First-principles data

When β-mercury(II) sulfide is calculated with r2SCAN+rVV10, the total spin moment is 0.00 μB/formula unit.

When Tl2Ta3HS6 in P63/mcm is calculated with r2SCAN, the total magnetic moment is 0.00 μB/formula unit.

We ran r2SCAN+rVV10 on Gd3InO6 in Ia-3 and found that its net moment is 0.00 μB/formula unit.

We ran r2SCAN on NaZnBi6 in C2/m and found that its net moment per formula unit is 0.00 μB.